[r²SCAN] Fe60P23Co17 amorphous alloy (remark: a learned potential made the glass): density = 7.23 g/cm³